formula & space group & functional & result \\
\hline
Ba2MgCd3As4 & P-4m2 & HSE06+D3 & conventional cell volume 247.0 Å³; number of formula units Z 1; volume per atom 24.70 Å³ \\
orthorhombic Li2Mo2O11Se2 & Pmn21, no. 31 & PBEsol & conventional cell volume 2662 Å³; number of formula units Z 12 \\
Cr3Si-type PtV3 & - & r2SCAN & conventional cell volume 110.0 Å³; number of atoms in the cell 8 \\
monoclinic MoZr2HfC4 & Cm, no. 8 & PET-OMAD-S (machine-learned potential) & conventional cell volume (Z = 2) 189.1 Å³ \\
tetragonal ZnFe & P4/mmm, no. 123 & r2SCAN & conventional cell volume 25.10 Å³; number of atoms in the cell 2 \\
triclinic Cu4Mg4CdCa & P-1, no. 2 & HSE12s & conventional cell volume (Z = 1) 199.4 Å³ \\
trigonal Cd2SrK3Cl9 & P-3m1, no. 164 & r2SCAN+rVV10 & conventional cell volume 451.2 Å³; number of atoms in the cell 15 \\
monoclinic Be2Si2PAs3 & C2, no. 5 & r2SCAN & conventional cell volume (16 atoms) 293.8 Å³ \\
orthorhombic PtGe2 & Pnnm, no. 58 & SevenNet-l3i5 (machine-learned potential) & conventional cell volume 109.5 Å³; number of atoms in the cell 6 \\
tetragonal SnZnK2Te4 & I-42m, no. 121 & r2SCAN & conventional cell volume 540.3 Å³; number of formula units Z 2 \\
CsBa2SnS4Cl & P21/c & r2SCAN+rVV10 & conventional cell volume 1104 Å³; number of formula units Z 4 \\
W4Ge3Si5 & Cm & LAK & conventional cell volume 340.2 Å³; number of formula units Z 2; volume per atom 14.17 Å³ \\